Simulation summary

Compound  Space group  Method  ħω_max [meV]
IrMg3  P6_3cm  r2SCAN meta-GGA  43
Ta5As4  I4/m  r2SCAN meta-GGA  32